At the r²SCAN level, PtRu2O6 (P-3m1, #164) shows a root-mean-square displacement of Pt along one axis at 0 K of 0.024 Å, a root-mean-square displacement of Ru along one axis at 0 K of 0.029 Å and a root-mean-square displacement of O along one axis at 0 K of 0.050 Å.

At the r2SCAN+rVV10 level, Ag2MnSnSe4 (Pmn21, #31) shows a root-mean-square displacement of Ag along one axis at 0 K of 0.058 Å, a root-mean-square displacement of Mn along one axis at 0 K of 0.055 Å, a root-mean-square displacement of Sn along one axis at 0 K of 0.042 Å and a root-mean-square displacement of Se along one axis at 0 K of 0.049 Å.

According to r2SCAN+rVV10, Cu2BeSiTe4 (I-42m, #121) has a root-mean-square displacement of Cu along one axis at 0 K of 0.050 Å, a root-mean-square displacement of Be along one axis at 0 K of 0.073 Å, a root-mean-square displacement of Si along one axis at 0 K of 0.050 Å and a root-mean-square displacement of Te along one axis at 0 K of 0.038 Å.

According to r²SCAN, AuInO2 (R-3m, #166) has a root-mean-square displacement of Au along one axis at 0 K of 0.035 Å, a root-mean-square displacement of In along one axis at 0 K of 0.034 Å and a root-mean-square displacement of O along one axis at 0 K of 0.053 Å.

At the r²SCAN level, Ca3N2 (Ia-3) shows a root-mean-square displacement of Ca along one axis at 0 K of 0.048 Å and a root-mean-square displacement of N along one axis at 0 K of 0.062 Å.

According to r2SCAN+U, Cs3Fe2F9 (P63/mmc) has a root-mean-square displacement of Cs along one axis at 0 K of 0.048 Å, a root-mean-square displacement of Fe along one axis at 0 K of 0.046 Å and a root-mean-square displacement of F along one axis at 0 K of 0.071 Å.

According to r2SCAN+rVV10, NiSiSe3 (C2/m, #12) has a root-mean-square displacement of Ni along one axis at 0 K of 0.045 Å, a root-mean-square displacement of Si along one axis at 0 K of 0.050 Å and a root-mean-square displacement of Se along one axis at 0 K of 0.045 Å.

At the r2SCAN+rVV10 level, Na3Sr3GaP4 (P63mc, #186) shows a root-mean-square displacement of Na along one axis at 0 K of 0.076 Å, a root-mean-square displacement of Sr along one axis at 0 K of 0.045 Å, a root-mean-square displacement of Ga along one axis at 0 K of 0.043 Å and a root-mean-square displacement of P along one axis at 0 K of 0.054 Å.

At the r²SCAN level, Nd2O2(O2) (C2/m, #12) shows a root-mean-square displacement of Nd along one axis at 0 K of 0.031 Å and a root-mean-square displacement of O along one axis at 0 K of 0.057 Å.

At the r2SCAN+rVV10 level, Ba5Bi3F (I4/mcm, #140) shows a root-mean-square displacement of Ba along one axis at 0 K of 0.046 Å, a root-mean-square displacement of Bi along one axis at 0 K of 0.039 Å and a root-mean-square displacement of F along one axis at 0 K of 0.068 Å.

According to r²SCAN, Ba2(BO3)Br (P-3m1, #164) has a root-mean-square displacement of Ba along one axis at 0 K of 0.038 Å, a root-mean-square displacement of B along one axis at 0 K of 0.055 Å, a root-mean-square displacement of O along one axis at 0 K of 0.063 Å and a root-mean-square displacement of Br along one axis at 0 K of 0.051 Å.

According to r2SCAN+rVV10, 3R-MoSeS (R3m, #160) has a root-mean-square displacement of Mo along one axis at 0 K of 0.032 Å, a root-mean-square displacement of Se along one axis at 0 K of 0.037 Å and a root-mean-square displacement of S along one axis at 0 K of 0.045 Å.

According to r2SCAN+U, VSiO3 (C2/c) has a root-mean-square displacement of V along one axis at 0 K of 0.039 Å, a root-mean-square displacement of Si along one axis at 0 K of 0.039 Å and a root-mean-square displacement of O along one axis at 0 K of 0.052 Å.

At the r2SCAN+U level, NiV2Te2O10 (P-1, #2) shows a root-mean-square displacement of Ni along one axis at 0 K of 0.041 Å, a root-mean-square displacement of V along one axis at 0 K of 0.038 Å, a root-mean-square displacement of Te along one axis at 0 K of 0.033 Å and a root-mean-square displacement of O along one axis at 0 K of 0.057 Å.

At the r²SCAN level, CaGe(SO4)3 (R3c, #161) shows a root-mean-square displacement of Ca along one axis at 0 K of 0.049 Å, a root-mean-square displacement of Ge along one axis at 0 K of 0.035 Å, a root-mean-square displacement of S along one axis at 0 K of 0.040 Å and a root-mean-square displacement of O along one axis at 0 K of 0.063 Å.

According to r²SCAN, scheelite LiLuF4 has a root-mean-square displacement of Li along one axis at 0 K of 0.082 Å, a root-mean-square displacement of Lu along one axis at 0 K of 0.031 Å and a root-mean-square displacement of F along one axis at 0 K of 0.061 Å.

At the r2SCAN+rVV10 level, Ba2MgSb2 (Ibam, #72) shows a root-mean-square displacement of Ba along one axis at 0 K of 0.044 Å, a root-mean-square displacement of Mg along one axis at 0 K of 0.060 Å and a root-mean-square displacement of Sb along one axis at 0 K of 0.043 Å.

At the r²SCAN level, 6R-CaSi2 shows a root-mean-square displacement of Ca along one axis at 0 K of 0.052 Å and a root-mean-square displacement of Si along one axis at 0 K of 0.051 Å.

According to r2SCAN+U, AlCrW2O8 (P2/c, #13) has a root-mean-square displacement of Al along one axis at 0 K of 0.043 Å, a root-mean-square displacement of Cr along one axis at 0 K of 0.035 Å, a root-mean-square displacement of W along one axis at 0 K of 0.026 Å and a root-mean-square displacement of O along one axis at 0 K of 0.051 Å.

According to r²SCAN, Al2GeSe (I-42d, #122) has a root-mean-square displacement of Al along one axis at 0 K of 0.055 Å, a root-mean-square displacement of Ge along one axis at 0 K of 0.043 Å and a root-mean-square displacement of Se along one axis at 0 K of 0.042 Å.

At the r2SCAN+rVV10 level, Ag2BeSiTe4 (I-4, #82) shows a root-mean-square displacement of Ag along one axis at 0 K of 0.052 Å, a root-mean-square displacement of Be along one axis at 0 K of 0.073 Å, a root-mean-square displacement of Si along one axis at 0 K of 0.051 Å and a root-mean-square displacement of Te along one axis at 0 K of 0.041 Å.

According to r2SCAN+U, Ba7Fe(BO3)6 (R-3) has a root-mean-square displacement of Ba along one axis at 0 K of 0.040 Å, a root-mean-square displacement of Fe along one axis at 0 K of 0.042 Å, a root-mean-square displacement of B along one axis at 0 K of 0.056 Å and a root-mean-square displacement of O along one axis at 0 K of 0.064 Å.

According to r²SCAN, Na2SiO3 (Cmc21, #36) has a root-mean-square displacement of Na along one axis at 0 K of 0.063 Å, a root-mean-square displacement of Si along one axis at 0 K of 0.042 Å and a root-mean-square displacement of O along one axis at 0 K of 0.059 Å.

According to r²SCAN, K3ScSb2O6 (P-3m1, #164) has a root-mean-square displacement of K along one axis at 0 K of 0.058 Å, a root-mean-square displacement of Sc along one axis at 0 K of 0.042 Å, a root-mean-square displacement of Sb along one axis at 0 K of 0.034 Å and a root-mean-square displacement of O along one axis at 0 K of 0.066 Å.